formula; space group; functional; plasma frequency [eV]; rms Fermi velocity [×10⁵ m/s]; resistivity times mean free path [×10⁻¹⁶ Ω m²]; lowest plasma frequency [eV]; highest plasma frequency [eV]; resistivity times mean free path along best axis [×10⁻¹⁶ Ω m²]
CaMg3Rh; P21/m, no. 11; r²SCAN; 4.27; 5.95; 17.1; 3.81; 4.89; 13.4